[r2SCAN+U] Li3Ti2V3O10 (lithium titanium vanadium oxide) [C2/m]: unit cell volume = 366.8 Å³, number of atoms in the cell = 36, volume per atom = 10.19 Å³
[optPBE-vdW] Zn2TiSnO6 (zinc titanium tin oxide) [R3]: cell volume V (hexagonal axes) = 336.4 Å³, number of formula units Z = 3, volume per atom = 11.21 Å³
[DFT-LDA] alpha-elemental bismuth: unit cell volume (hexagonal axes) = 204.0 Å³, number of atoms in the cell = 6
[r2SCAN+rVV10] FeGeTe3 [Pmn21]: cell volume = 1942 Å³, number of formula units Z = 16, volume per atom = 24.27 Å³
[DFT (PBE)] Zn2Hg2S2TeSe [Pm]: unit cell volume = 213.5 Å³, number of formula units Z = 1
[r2SCAN meta-GGA] Y6B [Pmma]: unit cell volume = 818.2 Å³, number of formula units Z = 4
[r2SCAN meta-GGA] Cu2Mg2O3 (copper magnesium oxide) [P2]: unit-cell volume = 813.9 Å³, number of atoms in the cell = 77
[DFT-LDA] Ba(IO3)2·H2O [C2/c]: unit cell volume (48 atoms) = 651.4 Å³
[r2SCAN+U] Cu5MgO8 (copper magnesium oxide) [I-4m2]: volume of the unit cell = 282.0 Å³, number of formula units Z = 2
[r2SCAN meta-GGA] Ga3InAs4 (gallium indium arsenide) [P3m1]: unit-cell volume = 193.2 Å³, number of formula units Z = 1
[r2SCAN meta-GGA] NiTi2Te4 [C2/m]: volume of the conventional unit cell = 326.8 Å³, number of atoms in the cell = 14, volume per atom = 23.34 Å³
[DFT (PBEsol)] intermetallic VCr2CoRh4 [I4/mmm] (remark: doubtful): volume of the conventional unit cell = 200.7 Å³, number of atoms in the cell = 16
[DFT (PBEsol)] Na2AgBi3ZrS8 [C2/m]: unit cell volume (30 atoms) = 704.7 Å³, volume per atom = 23.49 Å³
[DFT (PBEsol)] intermetallic Fe2Pt3AuNi2 [Pmm2]: cell volume V = 107.6 Å³, number of formula units Z = 1
[r2SCAN meta-GGA] RhAs2O6 [C2/m]: volume of the unit cell = 185.4 Å³, number of formula units Z = 2
[OFR2] intermetallic Fe2MnGa [Fm-3m]: unit cell volume = 177.3 Å³, number of atoms in the cell = 16